HgCuAs [P4/nmm] by DFT (PBEsol) -> unit cell volume 106.7 Å³, number of formula units Z 2
Tl2PdF3Cl [Amm2] by SevenNet-0 (machine-learned potential) -> unit cell volume 326.3 Å³, number of formula units Z 2
TaSnSSe3 [P3m1] by r²SCAN+D3(BJ) -> volume of the unit cell 140.6 Å³, number of formula units Z 1, volume per atom 23.44 Å³
Heusler TiNi2Sn by rev-vdW-DF2 -> cell volume V 225.1 Å³, number of atoms in the cell 16
ZrIrNi2Si4 [Pm] by PET-OMat-S (machine-learned potential) -> unit cell volume (16 atoms) 228.9 Å³
CoGe2 [Cmce] by SevenNet-l3i5 (machine-learned potential) -> conventional cell volume 352.7 Å³, number of formula units Z 8
Zn4Si [Im-3m] by AM05 -> unit cell volume 166.7 Å³, number of atoms in the cell 10
TaNb2C2 [R-3m] by DFT (r2SCAN) -> unit cell volume (hexagonal axes) 193.4 Å³, number of formula units Z 3
Ca2Cd2O3S [P4/mmm] by MACE-MPA-0 (machine-learned potential) -> volume of the conventional unit cell (Z = 1) 130.5 Å³
CrTaO4 [P2_1/c] by r²SCAN+U -> unit-cell volume 131.3 Å³, number of formula units Z 2
La4CoPd [C2/c] by DFT (r2SCAN) -> unit cell volume (24 atoms) 727.2 Å³, volume per atom 30.30 Å³
La6Rh3Au [P21/m] by DFT (r2SCAN) -> unit cell volume 594.0 Å³, number of atoms in the cell 20, volume per atom 29.70 Å³
K2GeI2Cl2 [I4/mmm] by r²SCAN+rVV10 -> unit cell volume (14 atoms) 470.3 Å³
Mg2HgZnSe4 [Cm] by PET-OMat-S (machine-learned potential) -> volume of the unit cell 432.1 Å³, number of formula units Z 2, volume per atom 27.01 Å³
ordered Si0.5Ge0.5 [P6_3/mmc] by SevenNet-0 (machine-learned potential) (remark: doubtful: it relaxed to a cell whose proportions differ from the given one's by over 8%) -> unit cell volume 71.52 Å³, number of atoms in the cell 4, volume per atom 17.88 Å³
NbWMo [C2/m] by PET-MAD-S 1.6 (machine-learned potential) -> conventional cell volume 198.8 Å³, number of formula units Z 4
Ni3Cu [Imm2] by EAM (force field) -> unit cell volume 90.00 Å³, number of atoms in the cell 8
TiMo8 [C2/m] by DFT (r2SCAN) -> unit-cell volume 281.2 Å³, number of atoms in the cell 18
In2Se5 [I4/m] by PET-OMAD-S (machine-learned potential) -> unit cell volume 370.9 Å³, number of formula units Z 2, volume per atom 26.49 Å³
Zr2CoNiSi2 [Pmc2_1] by PET-OMat-S (machine-learned potential) -> unit cell volume (12 atoms) 179.2 Å³, volume per atom 14.93 Å³
LiMg2Mn3O8 [Cm] by r²SCAN+U -> unit cell volume (Z = 2) 285.9 Å³
K2Si4O9 [P6_3/m] by hybrid DFT (HSE06) -> cell volume (Z = 2) 363.9 Å³
chalcopyrite CuGaSe2 by CHGNet 0.3.0+D3(BJ) (machine-learned potential) -> volume of the unit cell (Z = 4) 345.8 Å³
Li2HfF6 [P-31m] by hybrid DFT (HSE06) -> cell volume V 100.1 Å³, number of formula units Z 1, volume per atom 11.12 Å³